Sn in strained Al39Ga6In3N48 (ε = +1.5%) | Our DFT code (r2SCAN, Freysoldt) | (+/−) depth: 0.106 eV | correlation energy U: -0.118 eV | optical ionisation energy: 1.40 eV
Ge in strained Al12Ga36N48 (ε = +2%) | VASP (PBEsol, Makov-Payne) | (+/−) depth: -1.03 eV | optical ionisation energy: 0.0531 eV
Se in Al48N48 at +1.25% strain | VASP (PBEsol, Makov-Payne) | (+/−) depth: -0.208 eV | optical ionisation energy: 0.521 eV
C-doped Al24Ga24N48 | HSE (32% exact exchange) with Kumagai-Oba charge correction | (+/−) depth: 0.640 eV | correlation energy U: 0.320 eV | optical ionisation energy: 2.04 eV